PbFCl-type europium oxide chloride (P4/nmm)
functional: r²SCAN
spin polarisation of the current: 100 %

Rb4LiPa3Te8 (R-3m)
functional: r²SCAN+rVV10
spin polarisation of the current: 100 %

Ba4BiS2 (Cmcm)
functional: r²SCAN+rVV10
spin polarisation of the current: -40 %

NaRuO2 (C2/m)
functional: r²SCAN
spin polarisation of the current: -100 %

MnSbO4 (Cm)
functional: r²SCAN+U
spin polarisation of the current: 100 %

K3Li2F7 (P2/m)
functional: r²SCAN
spin polarisation of the current: -100 %

Cs3SrCr2Br9 (P-3m1)
functional: r²SCAN+U+rVV10
spin polarisation of the current: 100 %

Ce3Mg2Pt3Ga (Amm2)
functional: r²SCAN
spin polarisation of the current: -47 %

RbCr2HfO8 (C2/m)
functional: r²SCAN+U
spin polarisation of the current: 100 %

Tl3Ce2VSe6 (C2/m)
functional: r²SCAN+rVV10
spin polarisation of the current: 100 %

Na2CaUTe4 (P2/m)
functional: r²SCAN+rVV10
spin polarisation of the current: 100 %